Simulation summary

Task: estimate the MACE-MPA-0+D3(BJ) (machine-learned potential) result for BaSbO3 [R-3].
Answer: heat of formation -2.28 eV atom⁻¹

Task: estimate the r2SCAN+rVV10 result for AcAgMgTe3 (actinium silver magnesium telluride) [P21/m].
Answer: energy above the ground-state hull 35 meV per atom, E_coh per atom 3.87 eV atom⁻¹, mass density 6.83 g/cm³ and ΔEf with SOC -1.143 eV atom⁻¹